DFT (r2SCAN) run on orthorhombic Ti3AgC (space group Cmcm, #63) finished: titanium 3d occupation number per atom = 2.8, barycentre of the filled part of the Ti 3d band referenced to the Fermi energy = -1.80 eV, silver 4d occupation number per atom = 9.7, barycentre of the filled part of the Ag 4d band referenced to the Fermi energy = -5.47 eV, carbon 2p occupation number per atom = 3.4, barycentre of the filled part of the C 2p band referenced to the Fermi energy = -3.51 eV
DFT (r2SCAN) run on orthorhombic MnFe2CoP2 (space group Pmc21, #26) finished: manganese 3d occupation number per atom = 5.7, barycentre of the filled part of the Mn 3d band referenced to the Fermi energy = -2.82 eV, iron 3d occupation number per atom = 6.9, barycentre of the filled part of the Fe 3d band referenced to the Fermi energy = -2.45 eV, cobalt 3d occupation number per atom = 8.0, barycentre of the filled part of the Co 3d band referenced to the Fermi energy = -2.38 eV
r2SCAN+rVV10 run on tetragonal Tl5Se2Br (space group I4/mcm, #140) finished: thallium 6s occupation number per atom = 1.8, occupied Tl 6s band center relative to the valence band maximum = -5.19 eV, thallium 6p occupation number per atom = 1.1, selenium 4p occupation number per atom = 4.5, occupied Se 4p band center relative to the valence band maximum = -2.28 eV, bromine 4p occupation number per atom = 5.3
DFT (r2SCAN) run on rhombohedral Ru2Rh4Pd (space group R-3m, #166) finished: ruthenium 4d occupation number per atom = 7.1, barycentre of the filled part of the Ru 4d band referenced to the Fermi energy = -3.28 eV, rhodium 4d occupation number per atom = 8.1, barycentre of the filled part of the Rh 4d band referenced to the Fermi energy = -3.11 eV, palladium 4d occupation number per atom = 9.2, barycentre of the filled part of the Pd 4d band referenced to the Fermi energy = -3.05 eV
r2SCAN+rVV10 run on monoclinic C16H16BrNO4 (space group Cc, #9) finished: nitrogen 2p occupation number per atom = 3.7, occupied N 2p band center relative to the valence band maximum = -6.03 eV, bromine 4p occupation number per atom = 5.0, occupied Br 4p band center relative to the valence band maximum = -2.43 eV
r2SCAN+rVV10 run on triclinic TeSe3O (space group P1, #1) finished: oxygen 2p occupation number per atom = 4.9, occupied O 2p band center relative to the valence band maximum = -3.58 eV
DFT (r2SCAN) run on orthorhombic ZrCoGe3 (space group Cmmm, #65) finished: germanium 4p occupation number per atom = 2.8, barycentre of the filled part of the Ge 4p band referenced to the Fermi energy = -4.07 eV
DFT (r2SCAN) run on orthorhombic Au2Zn2Al (space group Pmmn, #59) finished: gold 5d occupation number per atom = 9.7, barycentre of the filled part of the Au 5d band referenced to the Fermi energy = -5.48 eV, zinc 3d occupation number per atom = 10, barycentre of the filled part of the Zn 3d band referenced to the Fermi energy = -7.55 eV, aluminum 3p occupation number per atom = 2.8, barycentre of the filled part of the Al 3p band referenced to the Fermi energy = -3.96 eV
r2SCAN+rVV10 run on monoclinic Ag2CdSnSe4 (space group Pm, #6) finished: tin 5p occupation number per atom = 2.0, selenium 4p occupation number per atom = 4.8, barycentre of the filled part of the Se 4p band referenced to the Fermi energy = -2.97 eV
DFT (r2SCAN) run on orthorhombic MoCoP (space group Pnma, #62) finished: molybdenum 4d occupation number per atom = 5.5, barycentre of the filled part of the Mo 4d band referenced to the Fermi energy = -3.21 eV, cobalt 3d occupation number per atom = 7.9, barycentre of the filled part of the Co 3d band referenced to the Fermi energy = -2.49 eV, phosphorus 3p occupation number per atom = 3.5, barycentre of the filled part of the P 3p band referenced to the Fermi energy = -5.90 eV
DFT (r2SCAN) run on La3Ti2O4N3 (space group Immm) finished: oxygen 2p occupation number per atom = 4.8, occupied O 2p band center relative to the valence band maximum = -3.39 eV, nitrogen 2p occupation number per atom = 4.1, occupied N 2p band center relative to the valence band maximum = -2.02 eV
DFT (r2SCAN) run on tetragonal La2Cu4ZnGa3 (space group P-4m2, #115) finished: zinc 3d occupation number per atom = 10, barycentre of the filled part of the Zn 3d band referenced to the Fermi energy = -7.35 eV, gallium 4s occupation number per atom = 1.3, barycentre of the filled part of the Ga 4s band referenced to the Fermi energy = -6.35 eV, gallium 4p occupation number per atom = 2.6, barycentre of the filled part of the Ga 4p band referenced to the Fermi energy = -2.29 eV
DFT (r2SCAN) run on tetragonal Ca2Ag3InGe4 (space group P-4m2, #115) finished: silver 4d occupation number per atom = 9.8, barycentre of the filled part of the Ag 4d band referenced to the Fermi energy = -5.44 eV, indium 5s occupation number per atom = 1.1, barycentre of the filled part of the In 5s band referenced to the Fermi energy = -6.61 eV, indium 5p occupation number per atom = 2.2, barycentre of the filled part of the In 5p band referenced to the Fermi energy = -4.41 eV
DFT (r2SCAN) run on hexagonal HfZrCSe (space group P63mc, #186) finished: hafnium 5d occupation number per atom = 2.9, zirconium 4d occupation number per atom = 3.0, barycentre of the filled part of the Zr 4d band referenced to the Fermi energy = -3.48 eV, carbon 2p occupation number per atom = 3.3, barycentre of the filled part of the C 2p band referenced to the Fermi energy = -3.78 eV, selenium 4p occupation number per atom = 4.5
DFT (r2SCAN) run on orthorhombic Ti5Ir6Cu (space group Immm, #71) finished: titanium 3d occupation number per atom = 2.8, barycentre of the filled part of the Ti 3d band referenced to the Fermi energy = -3.20 eV, iridium 5d occupation number per atom = 8.0, barycentre of the filled part of the Ir 5d band referenced to the Fermi energy = -3.66 eV, copper 3d occupation number per atom = 9.7, barycentre of the filled part of the Cu 3d band referenced to the Fermi energy = -3.04 eV
DFT (r2SCAN) run on rhombohedral Ba2Pd6AgB (space group R-3m, #166) finished: boron 2p occupation number per atom = 2.3, barycentre of the filled part of the B 2p band referenced to the Fermi energy = -4.72 eV